Simulation summary

According to r2SCAN with HSE06 band edges, an aluminum-on-zinc substitution in monoclinic Cu2S2Se2SiZn (space group C2) (under the most favorable growth conditions for the defect) (remark: further charges may be stable) has a ΔE_f(q = +1) with the Fermi energy at the VBM of -0.09 eV and a ΔE_f(q = -1) with the Fermi energy at the VBM of 3.84 eV.
At the r2SCAN meta-GGA level, monoclinic GaSi5W3(20-1) surface (space group C2) shows an electron work function of 4.47 eV.
At the GGA-PBEsol level, AuAsTe4 (space group C2/m) (-0.75% uniaxial strain along [100]) shows a lattice parameter along the a axis of 12.50 angstrom, a b lattice parameter of 4.226 angstrom, a length of lattice vector c of 7.088 angstrom, a volumetric mass density of 8.318 g cm⁻³, a mean nearest-neighbor separation of 2.832 angstrom and a smallest first-neighbour distance of gold of 2.810 angstrom.
At the HSE06 hybrid DFT level, Pb4CdS5 (space group R-3m) (remark: without LO-TO splitting) shows a maximum zone-center phonon frequency (no LO-TO splitting) of 246 cm-1.
According to r2SCAN meta-GGA, rhombohedral Co12Mn5Y2 (space group R-3m) has an electronic DOS at the Fermi energy of 0.42 per eV per atom.
At the r2SCAN+rVV10 level, Im-3 IrSb3(110) on P-4m2 CdZnTe2(100) [zincblende (110)] shows a shortest interatomic distance across the interface of 2.50 angstrom.
According to HSE06 hybrid DFT, orthorhombic ordered Mg0.5Zn0.5S(100) surface (space group Pmc2_1) (top layer ZnS, then MgS, from the bulk band edges) has a surface electron affinity χ of 3.47 eV.
According to r2SCAN meta-GGA, tetragonal BiO8P2Y (space group I-4m2) has an electron effective mass m* of 1.20 m0.
According to r2SCAN meta-GGA, trigonal MgN4Nb2 (space group P3) has a volumetric mass density of 4.53 g cm⁻³, an energy relative to the most stable decomposition products of 67 meV per atom, an atomization energy per atom of 5.94 eV/atom and an electronic density of states at the Fermi level N(E_F) of 0.12 per eV per atom.
At the r2SCAN+U level, BaHfSe3 (space group P63/mmc) shows a magnetic moment of 0.00 μB/atom.
At the r2SCAN meta-GGA level, rhombohedral AuPdPt2 (space group R-3m) shows a first-neighbor distance r(Pd–Pt) of 2.78 angstrom and a shortest Au–Au bond length of 2.79 angstrom.
According to r2SCAN+rVV10 with HSE06 band edges, the Pd(110) (Fm-3m)/MgGeN2(010) (Pna2_1) interface (remark: this method failed a lab check: a barrier's change between two metals on one substrate) has a Φ_Bn of 2.11 eV and a Φ_Bp of 2.06 eV.
According to r2SCAN meta-GGA, trigonal BaO6TeTi (space group P312) (remark: signs depend on the cell's orientation) has a piezoelectric constant e14 of 0.02 C/m² and a piezoelectric constant e22 of -0.08 C/m².
According to r2SCAN meta-GGA, tetragonal BaO4Rb2Sn (space group I-4) has a splitting of the top two valence bands of 0.00 eV.
At the r2SCAN meta-GGA level, monoclinic Ag4Y3Zn2 (space group C2/m) shows an Y 4d projected DOS at the Fermi level (states/eV per Y atom) of 1.11, an Ag 4d projected DOS at the Fermi level (states/eV per Ag atom) of 0.041 and a Zn 3d projected DOS at the Fermi level (states/eV per Zn atom) of 0.006.
According to r2SCAN+rVV10, monoclinic C7H17Br2MnNO4 (space group P2_1) has a first-neighbor distance r(H–O) of 0.98 angstrom, a first-neighbor distance r(N–H) of 1.03 angstrom, a first-neighbor distance r(H–C) of 1.09 angstrom, a first-neighbor distance r(C–O) of 1.25 angstrom, a first-neighbor distance r(Mn–O) of 2.15 angstrom and a first-neighbor distance r(H–Br) of 2.29 angstrom.